Calculated properties

crystal  symmetry  case  method  remark  charge state stable across the entire band gap [e]
CuAu-I ordered InGaAs2  P-4m2  C on As's site, an ordered alloy  HSE  shallow levels aren't counted  -1
diamond-cubic Ge  -  As–O complex (As_Ge–Oᵢ)  HSE  shallow levels aren't counted  1
diamond cubic Si  -  O in an interstitial position (Oᵢ)  HSE  shallow levels aren't counted  0